DFT results

With HSE, we obtain for SrAuZn2Ga (space group Imm2) a bulk elastic modulus of 58 GPa.

Calculations on L10 PdAg with r²SCAN yield a bulk elastic modulus of 140 GPa.

Calculations on Sm2Mn3Sb4S12 (space group P-1) with r²SCAN yield a bulk elastic modulus of 44 GPa.

Calculations on rutile (TiO2) with r2SCAN+U yield a bulk elastic modulus of 235 GPa. When it is measured, the bulk modulus is 210 GPa (rutile).